{"formula": "MgS2Zn", "sg": "No. 160", "xc": "HSE06 hybrid DFT", "theoretical energy band gap [eV]": 3.66}